First-principles data

formula & symmetry & case & functional & median heat-carrier MFP [nm] & median group speed of heat-conducting phonon modes [km/s] & median lifetime of the phonons responsible for heat conduction [ps] \\
\hline
AgSeO4 & C2/c & at a temperature of 300 K & r2SCAN meta-GGA & 19 & 2.0 & 9.2 \\